PET-MAD-S 1.6 (machine-learned potential) predicts that GaAlAs2 (P3m1) has a volume of the unit cell of 274.4 Å³ and a number of atoms in the cell of 12.
PET-MAD-S 1.6 (machine-learned potential) gives BaHfS3 (R-3c) a volume of the unit cell (hexagonal axes, 30 atoms) of 738.9 Å³.